Na3Mn2TaS6 (space group No. 12) / HSE06 hybrid DFT / calculated direct gap E_g^dir: 1.59 eV / bandgap calculated with spin–orbit coupling (SOC): 1.52 eV